| Compound | Space group | Functional | Density [g/cm³] | Energy above competing phases [meV/atom] | Cohesive energy [eV/atom] |
|---|---|---|---|---|---|
| Li6 O4 | P-3m1 | r²SCAN | 2.09 | 47 | 3.84 |